First-principles data

HfZr₂C₂ (Immm) by r2SCAN -> λ_dip (reflectance) 460 nm, reflectance at the dip 35 %
ScCuAg (P4/nmm) by r2SCAN -> λ_dip (reflectance) 690 nm, reflectance at the dip 46 %
Ba5Al5Bi (P-6m2) by r2SCAN -> λ_dip (reflectance) 540 nm, reflectance at the dip 46 %
Ca₅Sb₃ (P6₃/mcm) by r2SCAN+rVV10 -> λ_dip (reflectance) 450 nm, reflectance at the dip 39 %